r²SCAN run on ScFe6Sn6 (P6/mmm), (0001) surface (remark: on (0001), next to Fe, at a higher saddle than the lowest, with the bond at 1.27 Å) finished: DFT-r2SCAN transition-state energy for bond cleavage in CO₂ = 0.89 eV